Al4AsBi3 (Pmm2) was studied in N12, where its unit cell volume equals 233.7 Å³ and its number of atoms in the cell equals 8.

Within r²SCAN, IrPt2CoAl4 (Cmmm) is found to have a unit cell volume of 215.0 Å³ and a number of atoms in the cell of 16.

Within r²SCAN, AcCuIO6 (C2) is found to have a unit cell volume of 255.6 Å³, a number of formula units Z of 2 and a volume per atom of 14.20 Å³.

ordered ScAs0.5Sb0.5 (R-3m) was studied in GGA-PBEsol, where its unit cell volume (hexagonal axes) equals 264.1 Å³ and its number of atoms in the cell equals 12.

Within HSE, Cu3Al5 (P2/m) is found to have a unit cell volume of 115.5 Å³ and a number of atoms in the cell of 8.

Within vdW-DF3-opt2, Sc2Ru3Al (Cmmm) is found to have a unit cell volume of 182.1 Å³ and a number of formula units Z of 2.

Within DFT-LDA, AlBAs2 (P-4m2) is found to have a unit cell volume of 70.36 Å³ and a number of atoms in the cell of 4.

BaCaCu2P2 (P-3m1) was studied in r²SCAN, where its unit cell volume equals 124.0 Å³ and its number of formula units Z equals 1.

Within r²SCAN, CePt2Be2N (I4/mmm) is found to have a unit cell volume of 169.0 Å³, a number of atoms in the cell of 12 and a volume per atom of 14.08 Å³.

Within r²SCAN+SOC, Ta8Pb (I4/mmm) is found to have a unit cell volume of 335.7 Å³ and a number of formula units Z of 2.

Mg2MoO4 (Cmmm) was studied in r²SCAN+U, where its unit cell volume equals 158.5 Å³ and its number of atoms in the cell equals 14.

Within r²SCAN, Ti2MoGe (P4/mmm) is found to have a unit cell volume (4 atoms) of 61.52 Å³.

Within r²SCAN, Pt8In2As (P4/mmm) is found to have a unit cell volume (Z = 1) of 179.6 Å³.

Within HSE, Y4AsBi2Sb (Cmmm) is found to have a unit cell volume of 467.0 Å³ and a number of formula units Z of 2.

Within PET-OMAD-S (machine-learned potential), SiGeO4 (P21) is found to have a unit cell volume of 188.0 Å³, a number of atoms in the cell of 12 and a volume per atom of 15.66 Å³.

Within r²SCAN, Ag5Cu2I8 (P-42m) is found to have a unit cell volume (15 atoms) of 513.3 Å³ and a volume per atom of 34.22 Å³.

Ti2ZnN (P63/mmc) was studied in SG4, where its unit cell volume equals 102.4 Å³, its number of atoms in the cell equals 8 and its volume per atom equals 12.80 Å³.

Mg6Pt5Ag (P2/m) was studied in PET-OMAD-S (machine-learned potential), where its unit cell volume (Z = 1) equals 187.8 Å³.

TaNbVN3 (P3m1) was studied in DFT-LDA, where its unit cell volume (Z = 1) equals 58.76 Å³.

Within MACE-MPA-0 (machine-learned potential), K3SeO4H (P-43m) is found to have a unit cell volume of 183.4 Å³ and a number of atoms in the cell of 9.

Within r²SCAN, HfZrTi10 (P-6m2) is found to have a unit cell volume (12 atoms) of 219.0 Å³ and a volume per atom of 18.25 Å³.

Within GGA-PBEsol, Ba2MgP2 (Cmc2_1) is found to have a unit cell volume (Z = 4) of 588.8 Å³.

Within r²SCAN, Cr5Te6 (R-3) is found to have a unit cell volume (hexagonal axes) of 815.1 Å³ and a number of atoms in the cell of 33.

CdAl2SnO6 (P-3m1) was studied in rev-vdW-DF2, where its unit cell volume (Z = 1) equals 117.7 Å³.